| compound | space group | system | theory | result |
|---|---|---|---|---|
| Fe2V3Sb(PO4)6 | P1 | - | r²SCAN+U | VB1–VB2 splitting in the spin channel of the VBM 0.13 eV; magnitude of the VBM offset between spin channels 0.08 eV |
| Cu2ZnSiTe2S2 | C2 | N on S's site | r²SCAN with HSE06 band edges | unpaired electron count at charge 0 1; unpaired electron count at charge -1 0.00 |